DFT results

Within G0W0@r²SCAN, with the vacuum from r²SCAN, the (010) surface of Sr3Si2O7 (space group P21/c) (remark: about 1.7 eV more on a face of like energy) is found to have a surface ionisation energy by G0W0 of 6.71 eV and a surface electron affinity by G0W0 of -0.35 eV.